Simulation summary

- KMg3Sn2Sb3O15 (P-3): r²SCAN+rVV10 cell volume V (Z = 2) 577.9 Å³, volume per atom 12.04 Å³
- Sr3Ru2Se7 (I4/mmm): GAM volume of the conventional unit cell 637.5 Å³, number of formula units Z 2, volume per atom 26.56 Å³
- MgIrAgAl (F-43m): DFT (r2SCAN) cell volume (Z = 4) 242.7 Å³
- Cr8Al (I4/mmm): PET-OMat-S (machine-learned potential) unit cell volume (Z = 2) 213.1 Å³
- In2AlGaO6 (Cm): DFT (LDA) cell volume 237.8 Å³, number of formula units Z 2
- V7Mo2 (C2/m): PET-OMAD-S (machine-learned potential) unit cell volume (Z = 2) 242.0 Å³, volume per atom 13.45 Å³
- Mo4Se7Te (Cm): DFT-PBEsol unit cell volume 524.2 Å³, number of formula units Z 2, volume per atom 21.84 Å³
- CuAg4Au3Al (Cm): hybrid DFT (HSE06) unit cell volume 300.4 Å³, number of atoms in the cell 18